We ran PBEsol on AuZrPO5 [C2/c, no. 15] and found that its unit-cell volume is 444.0 Å³ and its number of atoms in the cell is 32.
We ran PBEsol on URe3O12 [Im-3m] and found that its unit-cell volume (32 atoms) is 457.8 Å³.
When Sr2TiSnO6 [P4/mmm, no. 123] is calculated with SevenNet-l3i5 (machine-learned potential), the volume of the unit cell is 130.7 Å³ and the number of formula units Z is 1.
We ran PBEsol on Y2Zn2In [P4/mbm, no. 127] and found that its unit-cell volume is 219.3 Å³, its number of formula units Z is 2 and its volume per atom is 21.93 Å³.
When AmGe2VO7 [C2] is calculated with r2SCAN+U, the unit cell volume (Z = 2) is 283.8 Å³.
When Sc5PbB8Bi [P3m1, no. 156] is calculated with r2SCAN+rVV10, the cell volume V (15 atoms) is 200.1 Å³.
We ran PET-MAD-S 1.6+D3(BJ) (machine-learned potential) on SrN3Br [P21/m] and found that its volume of the conventional unit cell is 178.9 Å³ and its number of formula units Z is 2.
We ran r2SCAN+rVV10 on PbMgIn4Te4I4 [P3m1] and found that its volume of the conventional unit cell is 515.6 Å³, its number of formula units Z is 1 and its volume per atom is 36.83 Å³.
We ran r2SCAN+D4 on Cd3Br2F4 [R-3m] and found that its conventional cell volume (hexagonal axes, 27 atoms) is 492.2 Å³.
We ran r2SCAN+D3(BJ) on Sn2SO3 [R-3m, no. 166] and found that its unit cell volume (hexagonal axes, 36 atoms) is 587.8 Å³.
When PtGaTaO6 [P42nm, no. 102] is calculated with r²SCAN, the cell volume V (18 atoms) is 195.8 Å³.
We ran PET-MAD-S 1.6 (machine-learned potential) on MgInS2I [P2/m] and found that its volume of the conventional unit cell is 134.4 Å³ and its number of atoms in the cell is 5.
When Ag5Si [Amm2, no. 38] is calculated with PBEsol, the cell volume V (12 atoms) is 195.8 Å³ and the volume per atom is 16.32 Å³.
When Fe2Pd7 [Fmmm] is calculated with r2SCAN+rVV10, the volume of the conventional unit cell is 514.6 Å³ and the number of formula units Z is 4.
When CsSmGeSe4 [P212121, no. 19] is calculated with r2SCAN+D3, the cell volume V is 871.4 Å³ and the number of atoms in the cell is 28.
When WMo7N8 [P3m1, no. 156] is calculated with r²SCAN, the volume of the unit cell (16 atoms) is 160.9 Å³.
We ran r²SCAN on strontium monosilicide (SrSi) [Cmcm, no. 63] and found that its volume of the unit cell (16 atoms) is 445.4 Å³.
When Sc2SiGeO7 [Cm, no. 8] is calculated with rigid-ion Morse (force field), the volume of the unit cell (22 atoms) is 266.9 Å³ and the volume per atom is 12.13 Å³.
When RuCo2GeSi2 [Amm2, no. 38] is calculated with PET-OMat-S (machine-learned potential), the conventional cell volume (Z = 2) is 145.1 Å³.
We ran r2SCAN+rVV10 on Rb2Bi4Se7 [P21/m, no. 11] and found that its volume of the conventional unit cell is 827.1 Å³, its number of formula units Z is 2 and its volume per atom is 31.81 Å³.
When Ag2CuAl3 [P4/mmm, no. 123] is calculated with r²SCAN, the unit cell volume is 92.10 Å³ and the number of atoms in the cell is 6.
When Co3NiCu2 [Pm, no. 6] is calculated with r²SCAN, the conventional cell volume is 66.16 Å³ and the number of atoms in the cell is 6.
When EuCo2Al9 [P6/mmm] is calculated with r²SCAN, the cell volume is 205.4 Å³ and the number of formula units Z is 1.
We ran vdW-DF-cx on RbSnInCl6 [P312, no. 149] and found that its cell volume (Z = 1) is 294.9 Å³ and its volume per atom is 32.76 Å³.
When Sr2Ir3O9 [I23, no. 197] is calculated with r²SCAN, the cell volume V is 770.6 Å³, the number of atoms in the cell is 56 and the volume per atom is 13.76 Å³.
When 1T-titanium diselenide is calculated with r2SCAN+rVV10, the conventional cell volume (Z = 1) is 66.24 Å³ and the volume per atom is 22.08 Å³.
We ran GAM on Tl2PdF3Br [Amm2, no. 38] (remark: doubtful: it relaxed to a cell whose proportions differ from the given one's by over 8%) and found that its volume of the unit cell (Z = 2) is 340.5 Å³.
When SrCuGe [P63/mmc, no. 194] is calculated with PET-OMAD-S (machine-learned potential), the unit cell volume is 135.9 Å³, the number of formula units Z is 2 and the volume per atom is 22.65 Å³.
When Mn3Ge [I4mm, no. 107] is calculated with r²SCAN, the unit cell volume (8 atoms) is 110.2 Å³.
We ran r²SCAN on Cu3SbSe3 [Pnma] and found that its cell volume V (28 atoms) is 581.6 Å³.
When HfTa2C2 [Immm] is calculated with r2SCAN+SOC, the volume of the unit cell is 136.4 Å³ and the number of formula units Z is 2.
When YPt2Al3 [P6/mmm, no. 191] is calculated with PET-OMAD-S (machine-learned potential), the conventional cell volume is 103.2 Å³ and the number of formula units Z is 1.